First-principles data

derived from HSE06, and from the study of a defect (r2SCAN+rVV10, against HSE06's band edges, with one trapped carrier's self-interaction removed) run on Mg2CdZn2Te5 (I-4m2), Li(Mg) finished: ΔE between dopant acceptor level EA and nearest band edge = 0.20 eV